First-principles data

K2NaYBr6 (space group P21/c, monoclinic)
functional: r²SCAN+rVV10 shifted to the HSE06 gap
onset of direct absorption at 1 per μm: 5.80 eV
computed onset above band gap: 0.04 eV
onset of direct absorption at 10 per μm: 5.88 eV
direct absorption at 589 nm: 0.00 per μm
efficiency of an ideal solar cell 0.5 μm thick by direct absorption: 0.0 %

PbFCl-type europium(II) fluoride bromide
functional: r²SCAN shifted to the HSE06 gap
onset of direct absorption at 1 per μm: 3.43 eV
computed onset above band gap: 0.15 eV
onset of direct absorption at 10 per μm: 4.37 eV
direct absorption at 589 nm: 0.00 per μm
efficiency of an ideal solar cell 0.5 μm thick by direct absorption: 1.5 %

AcFeTeO6 (space group P-31c)
functional: r²SCAN+U shifted to the HSE06 gap
onset of direct absorption at 1 per μm: 3.83 eV
computed onset above band gap: 0.09 eV
onset of direct absorption at 10 per μm: 4.85 eV
direct absorption at 589 nm: 0.00 per μm
efficiency of an ideal solar cell 0.5 μm thick by direct absorption: 0.1 %

Na2CuF5 (space group Imm2, orthorhombic)
functional: r²SCAN shifted to the HSE06 gap
onset of direct absorption at 1 per μm: 3.55 eV
computed onset above band gap: 0.02 eV
onset of direct absorption at 10 per μm: 4.32 eV
direct absorption at 589 nm: 0.00 per μm
efficiency of an ideal solar cell 0.5 μm thick by direct absorption: 0.8 %

C13H9ClO2 (space group P-1, triclinic)
functional: r²SCAN+rVV10 shifted to the HSE06 gap
onset of direct absorption at 1 per μm: 4.44 eV
computed onset above band gap: 0.05 eV
onset of direct absorption at 10 per μm: 4.52 eV
direct absorption at 589 nm: 0.00 per μm
efficiency of an ideal solar cell 0.5 μm thick by direct absorption: 0.0 %

Cd3VCl8 (space group R-3m)
functional: r²SCAN+U+rVV10 shifted to the HSE06 gap
onset of direct absorption at 1 per μm: 4.04 eV
computed onset above band gap: 0.89 eV
onset of direct absorption at 10 per μm: 6.04 eV
direct absorption at 589 nm: 0.00 per μm
efficiency of an ideal solar cell 0.5 μm thick by direct absorption: 0.4 %

KMgPO4·6H2O (space group Pmn21, orthorhombic)
functional: r²SCAN+rVV10 shifted to the HSE06 gap
onset of direct absorption at 1 per μm: 7.87 eV
computed onset above band gap: 1.25 eV
onset of direct absorption at 10 per μm: 8.37 eV
direct absorption at 589 nm: 0.00 per μm
efficiency of an ideal solar cell 0.5 μm thick by direct absorption: 0.0 %

KRhBr4 (space group C2/c, monoclinic)
functional: r²SCAN+rVV10 shifted to the HSE06 gap
onset of direct absorption at 1 per μm: 2.95 eV
computed onset above band gap: 0.10 eV
onset of direct absorption at 10 per μm: 3.09 eV
direct absorption at 589 nm: 0.00 per μm
efficiency of an ideal solar cell 0.5 μm thick by direct absorption: 5.0 %

La2CdO2S2 (space group P42/nmc, tetragonal)
functional: r²SCAN shifted to the HSE06 gap
onset of direct absorption at 1 per μm: 3.52 eV
computed onset above band gap: 0.04 eV
onset of direct absorption at 10 per μm: 4.16 eV
direct absorption at 589 nm: 0.00 per μm
efficiency of an ideal solar cell 0.5 μm thick by direct absorption: 1.2 %

TlInP2S7 (space group C2, monoclinic)
functional: r²SCAN+rVV10 shifted to the HSE06 gap
onset of direct absorption at 1 per μm: 3.22 eV
computed onset above band gap: 0.32 eV
onset of direct absorption at 10 per μm: 3.78 eV
direct absorption at 589 nm: 0.00 per μm
efficiency of an ideal solar cell 0.5 μm thick by direct absorption: 2.7 %

YMgInCl6 (space group P-31c, trigonal)
functional: r²SCAN+rVV10 shifted to the HSE06 gap
onset of direct absorption at 1 per μm: 4.62 eV
computed onset above band gap: 0.14 eV
onset of direct absorption at 10 per μm: 4.75 eV
direct absorption at 589 nm: 0.00 per μm
efficiency of an ideal solar cell 0.5 μm thick by direct absorption: 0.0 %

germanium(II) fluoride (space group C2/c, monoclinic)
functional: r²SCAN+rVV10 shifted to the HSE06 gap
onset of direct absorption at 1 per μm: 5.46 eV
computed onset above band gap: 0.46 eV
onset of direct absorption at 10 per μm: 5.64 eV
direct absorption at 589 nm: 0.00 per μm
efficiency of an ideal solar cell 0.5 μm thick by direct absorption: 0.0 %

BiGa2S4 (space group P4/nnc, tetragonal)
functional: r²SCAN shifted to the HSE06 gap
onset of direct absorption at 1 per μm: 3.44 eV
computed onset above band gap: 0.14 eV
onset of direct absorption at 10 per μm: 3.46 eV
direct absorption at 589 nm: 0.00 per μm
efficiency of an ideal solar cell 0.5 μm thick by direct absorption: 1.5 %

YInVCl6 (space group P-31c, trigonal)
functional: r²SCAN+U+rVV10 shifted to the HSE06 gap
onset of direct absorption at 1 per μm: 3.94 eV
computed onset above band gap: 0.08 eV
onset of direct absorption at 10 per μm: 4.91 eV
direct absorption at 589 nm: 0.00 per μm
efficiency of an ideal solar cell 0.5 μm thick by direct absorption: 0.1 %

C10H12F6NO2P (space group P-1, triclinic)
functional: r²SCAN+rVV10 shifted to the HSE06 gap
onset of direct absorption at 1 per μm: 3.03 eV
computed onset above band gap: 0.05 eV
onset of direct absorption at 10 per μm: 3.16 eV
direct absorption at 589 nm: 0.00 per μm
efficiency of an ideal solar cell 0.5 μm thick by direct absorption: 3.7 %

tellurium(IV) oxide (space group Pmc21, orthorhombic)
functional: r²SCAN+rVV10 shifted to the HSE06 gap
onset of direct absorption at 1 per μm: 4.34 eV
computed onset above band gap: 0.03 eV
onset of direct absorption at 10 per μm: 4.79 eV
direct absorption at 589 nm: 0.00 per μm
efficiency of an ideal solar cell 0.5 μm thick by direct absorption: 0.0 %

RbFePaO4 (space group Imma, orthorhombic)
functional: r²SCAN+U shifted to the HSE06 gap
onset of direct absorption at 1 per μm: 3.87 eV
computed onset above band gap: 0.28 eV
onset of direct absorption at 10 per μm: 4.34 eV
direct absorption at 589 nm: 0.00 per μm
efficiency of an ideal solar cell 0.5 μm thick by direct absorption: 0.3 %

GePoO4 (space group I41/amd, tetragonal)
functional: r²SCAN shifted to the HSE06 gap
onset of direct absorption at 1 per μm: 4.74 eV
computed onset above band gap: 0.34 eV
onset of direct absorption at 10 per μm: 4.78 eV
direct absorption at 589 nm: 0.00 per μm
efficiency of an ideal solar cell 0.5 μm thick by direct absorption: 0.0 %

Rb3NdAc2S6 (space group C2/m, monoclinic)
functional: r²SCAN+rVV10 shifted to the HSE06 gap
remark: 4f levels left out
onset of direct absorption at 1 per μm: 3.72 eV
computed onset above band gap: 0.18 eV
onset of direct absorption at 10 per μm: 3.88 eV
direct absorption at 589 nm: 0.00 per μm
efficiency of an ideal solar cell 0.5 μm thick by direct absorption: 0.5 %

magnesium sulphite (space group P21/c, monoclinic)
functional: r²SCAN shifted to the HSE06 gap
onset of direct absorption at 1 per μm: 6.49 eV
computed onset above band gap: 0.04 eV
onset of direct absorption at 10 per μm: 6.82 eV
direct absorption at 589 nm: 0.00 per μm
efficiency of an ideal solar cell 0.5 μm thick by direct absorption: 0.0 %

Cu5Zn4Te3O18 (space group C2/c)
functional: r²SCAN shifted to the HSE06 gap
onset of direct absorption at 1 per μm: 2.83 eV
computed onset above band gap: 0.05 eV
onset of direct absorption at 10 per μm: 3.15 eV
direct absorption at 589 nm: 0.00 per μm
efficiency of an ideal solar cell 0.5 μm thick by direct absorption: 6.0 %

CaPa2S6 (space group P-31m, trigonal)
functional: r²SCAN+rVV10 shifted to the HSE06 gap
onset of direct absorption at 1 per μm: 2.94 eV
computed onset above band gap: 0.18 eV
onset of direct absorption at 10 per μm: 3.08 eV
direct absorption at 589 nm: 0.00 per μm
efficiency of an ideal solar cell 0.5 μm thick by direct absorption: 5.2 %

BaGeF4 (space group P4/nmm, tetragonal)
functional: r²SCAN+rVV10 shifted to the HSE06 gap
onset of direct absorption at 1 per μm: 5.15 eV
computed onset above band gap: 0.00 eV
onset of direct absorption at 10 per μm: 5.18 eV
direct absorption at 589 nm: 0.00 per μm
efficiency of an ideal solar cell 0.5 μm thick by direct absorption: 0.0 %

C10H12CuN8O (space group P-1, triclinic)
functional: r²SCAN+rVV10 shifted to the HSE06 gap
onset of direct absorption at 1 per μm: 3.23 eV
computed onset above band gap: 0.01 eV
onset of direct absorption at 10 per μm: 4.07 eV
direct absorption at 589 nm: 0.00 per μm
efficiency of an ideal solar cell 0.5 μm thick by direct absorption: 1.2 %

C17H13F4NOS (space group P-1)
functional: r²SCAN+rVV10 shifted to the HSE06 gap
onset of direct absorption at 1 per μm: 3.91 eV
computed onset above band gap: 0.08 eV
onset of direct absorption at 10 per μm: 4.07 eV
direct absorption at 589 nm: 0.00 per μm
efficiency of an ideal solar cell 0.5 μm thick by direct absorption: 0.1 %

C18H20CuN2O10S2 (space group P-1, triclinic)
functional: r²SCAN+rVV10 shifted to the HSE06 gap
onset of direct absorption at 1 per μm: 4.19 eV
computed onset above band gap: 0.62 eV
onset of direct absorption at 10 per μm: 4.58 eV
direct absorption at 589 nm: 0.00 per μm
efficiency of an ideal solar cell 0.5 μm thick by direct absorption: 0.1 %

C5H10N2O2 (space group P21/c, monoclinic)
functional: r²SCAN+rVV10 shifted to the HSE06 gap
onset of direct absorption at 1 per μm: 6.06 eV
computed onset above band gap: 0.25 eV
onset of direct absorption at 10 per μm: 6.26 eV
direct absorption at 589 nm: 0.00 per μm
efficiency of an ideal solar cell 0.5 μm thick by direct absorption: 0.0 %

SrCa2CrF8 (space group Pmmm, orthorhombic)
functional: r²SCAN+U shifted to the HSE06 gap
onset of direct absorption at 1 per μm: 6.70 eV
computed onset above band gap: 2.71 eV
onset of direct absorption at 10 per μm: 9.22 eV
direct absorption at 589 nm: 0.00 per μm
efficiency of an ideal solar cell 0.5 μm thick by direct absorption: 0.0 %

Ba2InAlO5 (space group Imma, orthorhombic)
functional: r²SCAN shifted to the HSE06 gap
onset of direct absorption at 1 per μm: 4.15 eV
computed onset above band gap: 0.90 eV
onset of direct absorption at 10 per μm: 5.24 eV
direct absorption at 589 nm: 0.00 per μm
efficiency of an ideal solar cell 0.5 μm thick by direct absorption: 0.0 %

C18H20B2F6MnN12Sb (space group P-1, triclinic)
functional: r²SCAN+rVV10 shifted to the HSE06 gap
onset of direct absorption at 1 per μm: 4.91 eV
computed onset above band gap: 1.38 eV
onset of direct absorption at 10 per μm: 5.50 eV
direct absorption at 589 nm: 0.00 per μm
efficiency of an ideal solar cell 0.5 μm thick by direct absorption: 0.0 %

mullite-type GdMn2O5
functional: r²SCAN+U shifted to the HSE06 gap
onset of direct absorption at 1 per μm: 3.38 eV
computed onset above band gap: 0.30 eV
onset of direct absorption at 10 per μm: 3.70 eV
direct absorption at 589 nm: 0.00 per μm
efficiency of an ideal solar cell 0.5 μm thick by direct absorption: 2.1 %

C18H17ClO2S (space group P-1, triclinic)
functional: r²SCAN+rVV10 shifted to the HSE06 gap
onset of direct absorption at 1 per μm: 4.09 eV
computed onset above band gap: 0.03 eV
onset of direct absorption at 10 per μm: 4.36 eV
direct absorption at 589 nm: 0.00 per μm
efficiency of an ideal solar cell 0.5 μm thick by direct absorption: 0.0 %